r2SCAN+rVV10 predicts that Fm$\bar{3}$m Cu(100) on a Fd$\bar{3}$m Ge(100) substrate (remark: this method failed a lab check: work of separation) has a work per unit area to separate the interface into two free surfaces of 2.13 J m-2.
r2SCAN+U predicts that bismuth ferrite (No. 54) has a magnetic moment of 0.00 μB/atom. Experiment gives BiFeO3 (perovskite) a saturation moment per atom of 0.01 μB (in a saturating field, 5 K, weak ferromagnetism of canted antiferromagnet, epitaxial film, SQUID magnetometry).